{"compound": "orthorhombic Ti3PtB4", "space_group": "Pmmm, No. 47", "method": "DFT-PBE", "cell volume [Å³]": 82.88, "number of atoms in the cell": 8}
{"compound": "triclinic SrCr(PO4)2", "space_group": "P-1, No. 2", "method": "r2SCAN+U", "cell volume (Z = 2) [Å³]": 303.1, "volume per atom [Å³]": 12.63}
{"compound": "rhombohedral Na3AuCd2S2", "space_group": "R-3m, No. 166", "method": "DFT-PBE", "cell volume (hexagonal axes) [Å³]": 564.5, "number of atoms in the cell": 24}
{"compound": "orthorhombic HfTaNiSi3", "space_group": "Amm2, No. 38", "method": "MACE-MPA-0 (machine-learned potential)", "cell volume (Z = 2) [Å³]": 181.6, "volume per atom [Å³]": 15.13}